RbNaReBr6 (P-31c, trigonal)
functional: r2SCAN+rVV10
field gradient Vzz (Br): 34.0 ×10²¹ V/m²
field gradient's asymmetry (Br): 0.10
quadrupole coupling size (Br): 254 MHz
highest NQR line (Br): 127 MHz

YRuPdGe2 (I-4m2)
functional: r2SCAN
field gradient Vzz (Y): -3.10 ×10²¹ V/m²
field gradient's asymmetry (Y): 0.00
field gradient Vzz (Ru): -3.85 ×10²¹ V/m²
field gradient's asymmetry (Ru): 0.00
quadrupole coupling size (Ru): 42.9 MHz
highest NQR line (Ru): 12.9 MHz

Ti2V2Ni (I4/mmm, tetragonal)
functional: r2SCAN
field gradient Vzz (Ti): -0.78 ×10²¹ V/m²
field gradient's asymmetry (Ti): 0.11
quadrupole coupling size (Ti): 4.63 MHz
highest NQR line (Ti): 0.991 MHz
field gradient Vzz (V): 2.64 ×10²¹ V/m²
field gradient's asymmetry (V): 0.04

Y3Mg3CuGa2 (P-62m)
functional: r2SCAN
field gradient Vzz (Cu): 0.64 ×10²¹ V/m²
field gradient's asymmetry (Cu): 0.00
quadrupole coupling size (Cu): 3.41 MHz
highest NQR line (Cu): 1.71 MHz
field gradient Vzz (Ga): -4.39 ×10²¹ V/m²
field gradient's asymmetry (Ga): 0.00

LaPt4Sn (F-43m, cubic)
functional: r2SCAN
field gradient Vzz (La): 0.00 ×10²¹ V/m²
field gradient Vzz (Sn): 0.00 ×10²¹ V/m²

RhPd2Al2 (Cmmm, orthorhombic)
functional: r2SCAN
field gradient Vzz (Al): 0.05 ×10²¹ V/m²
field gradient's asymmetry (Al): 0.84
quadrupole coupling size (Al): 0.181 MHz
highest NQR line (Al): 0.049 MHz

C7H7BF3KO (Pca21, orthorhombic)
functional: r2SCAN+rVV10
field gradient Vzz (K): 2.28 ×10²¹ V/m²
field gradient's asymmetry (K): 0.36
quadrupole coupling size (K): 3.32 MHz
highest NQR line (K): 1.69 MHz
field gradient Vzz (B): -1.83 ×10²¹ V/m²
field gradient's asymmetry (B): 0.08

HfNb2Sn (P4/mmm, tetragonal)
functional: r2SCAN
field gradient Vzz (Hf): -27.5 ×10²¹ V/m²
field gradient's asymmetry (Hf): 0.00
quadrupole coupling size (Hf): 2241 MHz
highest NQR line (Hf): 480 MHz
field gradient Vzz (Nb): -6.31 ×10²¹ V/m²
field gradient's asymmetry (Nb): 0.74

K3Zn2Cl2F5 (I4/mmm, tetragonal)
functional: r2SCAN
field gradient Vzz (Zn): -2.44 ×10²¹ V/m²
field gradient's asymmetry (Zn): 0.00
quadrupole coupling size (Zn): 7.19 MHz
highest NQR line (Zn): 2.16 MHz
field gradient Vzz (Cl): 8.76 ×10²¹ V/m²
field gradient's asymmetry (Cl): 0.00

NpCoGe2 (Cmcm, orthorhombic)
functional: r2SCAN
field gradient Vzz (Co): -0.64 ×10²¹ V/m²
field gradient's asymmetry (Co): 0.23
quadrupole coupling size (Co): 6.53 MHz
highest NQR line (Co): 1.39 MHz

Tl8TeCl6 (R-3, rhombohedral)
functional: r2SCAN+rVV10
field gradient Vzz (Te): 15.6 ×10²¹ V/m²
field gradient's asymmetry (Te): 0.00
field gradient Vzz (Cl): -2.86 ×10²¹ V/m²
field gradient's asymmetry (Cl): 0.85
quadrupole coupling size (Cl): 5.64 MHz
highest NQR line (Cl): 3.15 MHz

Li5AuO4 (C2/m, monoclinic)
functional: r2SCAN
field gradient Vzz (O): 13.2 ×10²¹ V/m²
field gradient's asymmetry (O): 0.12
quadrupole coupling size (O): 8.19 MHz
highest NQR line (O): 2.45 MHz

AgIrO4 (P-1, triclinic)
functional: r2SCAN
field gradient Vzz (Ag): -3.99 ×10²¹ V/m²

YSn (Cmcm)
functional: r2SCAN
field gradient Vzz (Y): -0.80 ×10²¹ V/m²
field gradient's asymmetry (Y): 0.92
field gradient Vzz (Sn): -13.5 ×10²¹ V/m²
field gradient's asymmetry (Sn): 0.29

LiMgCrF6 (P-31c, trigonal)
functional: r2SCAN+U
field gradient Vzz (Li): -0.057 ×10²¹ V/m²
field gradient's asymmetry (Li): 0.00
quadrupole coupling size (Li): 0.055 MHz
highest NQR line (Li): 0.028 MHz
field gradient Vzz (Mg): -0.016 ×10²¹ V/m²
field gradient's asymmetry (Mg): 0.00

Pt2TiAl (C2/m)
functional: r2SCAN
field gradient Vzz (Ti): -2.45 ×10²¹ V/m²
field gradient's asymmetry (Ti): 0.20
quadrupole coupling size (Ti): 14.6 MHz
highest NQR line (Ti): 3.12 MHz
field gradient Vzz (Al): -1.73 ×10²¹ V/m²
field gradient's asymmetry (Al): 0.78

KCrCl2F (P4/mmm, tetragonal)
functional: r2SCAN+U
field gradient Vzz (F): 11.5 ×10²¹ V/m²
field gradient's asymmetry (F): 0.00

LaMgSn6 (P4/mmm, tetragonal)
functional: r2SCAN
field gradient Vzz (La): 1.99 ×10²¹ V/m²
field gradient's asymmetry (La): 0.00
quadrupole coupling size (La): 9.92 MHz
highest NQR line (La): 2.13 MHz
field gradient Vzz (Mg): -0.50 ×10²¹ V/m²
field gradient's asymmetry (Mg): 0.00

Sc3Ni2Zn4 (C2/m, monoclinic)
functional: r2SCAN
field gradient Vzz (Ni): 4.93 ×10²¹ V/m²
field gradient's asymmetry (Ni): 0.33
quadrupole coupling size (Ni): 19.3 MHz
highest NQR line (Ni): 9.82 MHz

YBi2O4F (P4/mmm)
functional: r2SCAN
field gradient Vzz (O): -6.78 ×10²¹ V/m²
field gradient's asymmetry (O): 0.86
quadrupole coupling size (O): 4.20 MHz
highest NQR line (O): 1.14 MHz
field gradient Vzz (F): -0.92 ×10²¹ V/m²
field gradient's asymmetry (F): 0.00

YBi2O4At (P4/mmm, tetragonal)
functional: r2SCAN
field gradient Vzz (O): 6.61 ×10²¹ V/m²
field gradient's asymmetry (O): 0.77
quadrupole coupling size (O): 4.09 MHz
highest NQR line (O): 1.12 MHz
field gradient Vzz (At): 34.9 ×10²¹ V/m²
field gradient's asymmetry (At): 0.00

Ba2YHO3 (P4/nmm, tetragonal)
functional: r2SCAN
field gradient Vzz (Y): 11.5 ×10²¹ V/m²
field gradient's asymmetry (Y): 0.00
field gradient Vzz (H): 0.143 ×10²¹ V/m²
field gradient's asymmetry (H): 0.00
quadrupole coupling size (H): 0.0099 MHz
highest NQR line (H): 0.0074 MHz

Rb2CaCu2Cl6 (C2/m)
functional: r2SCAN+rVV10
field gradient Vzz (Rb): -1.00 ×10²¹ V/m²
field gradient's asymmetry (Rb): 0.73
quadrupole coupling size (Rb): 3.24 MHz
highest NQR line (Rb): 1.76 MHz
field gradient Vzz (Ca): -0.91 ×10²¹ V/m²
field gradient's asymmetry (Ca): 0.60

ThOs2 (Fd-3m)
functional: r2SCAN
field gradient Vzz (Th): 0.00 ×10²¹ V/m²

Ni2Rh (Immm, orthorhombic)
functional: r2SCAN
field gradient Vzz (Ni): -1.26 ×10²¹ V/m²
field gradient's asymmetry (Ni): 0.13
quadrupole coupling size (Ni): 4.92 MHz
highest NQR line (Ni): 2.47 MHz
field gradient Vzz (Rh): -1.87 ×10²¹ V/m²
field gradient's asymmetry (Rh): 0.16

Sr2CaInN (P4/mmm, tetragonal)
functional: r2SCAN+rVV10
field gradient Vzz (N): -0.66 ×10²¹ V/m²
field gradient's asymmetry (N): 0.00
quadrupole coupling size (N): 0.328 MHz
highest NQR line (N): 0.246 MHz

Zn3(VO)2(PO4)4 (Fmm2)
functional: r2SCAN
field gradient Vzz (V): -2.08 ×10²¹ V/m²
field gradient's asymmetry (V): 0.97
quadrupole coupling size (V): 2.61 MHz
highest NQR line (V): 0.504 MHz

Mn4GeSe8 (F-43m)
functional: r2SCAN
field gradient Vzz (Mn): 0.13 ×10²¹ V/m²
field gradient's asymmetry (Mn): 0.00
quadrupole coupling size (Mn): 1.01 MHz
highest NQR line (Mn): 0.302 MHz
field gradient Vzz (Ge): 0.00 ×10²¹ V/m²

CuMg6ZnO8 (P4/mmm, tetragonal)
functional: r2SCAN+U
field gradient Vzz (Cu): 27.1 ×10²¹ V/m²
field gradient's asymmetry (Cu): 0.10
quadrupole coupling size (Cu): 144 MHz
highest NQR line (Cu): 72.1 MHz
field gradient Vzz (Zn): -1.00 ×10²¹ V/m²
field gradient's asymmetry (Zn): 0.30

CaFe3Si2 (P63/mmc, hexagonal)
functional: r2SCAN
field gradient Vzz (Ca): -1.33 ×10²¹ V/m²
field gradient's asymmetry (Ca): 0.00
quadrupole coupling size (Ca): 1.31 MHz
highest NQR line (Ca): 0.281 MHz
field gradient Vzz (Si): 0.87 ×10²¹ V/m²
field gradient's asymmetry (Si): 0.00

ZrMo3B2C2 (Amm2, orthorhombic)
functional: r2SCAN
field gradient Vzz (Zr): 8.26 ×10²¹ V/m²
field gradient's asymmetry (Zr): 0.01
quadrupole coupling size (Zr): 35.1 MHz
highest NQR line (Zr): 10.5 MHz

AgAu9Sn2 (P-1, triclinic)
functional: r2SCAN
field gradient Vzz (Ag): -9.67 ×10²¹ V/m²
field gradient's asymmetry (Ag): 0.39
field gradient Vzz (Sn): 13.9 ×10²¹ V/m²
field gradient's asymmetry (Sn): 0.92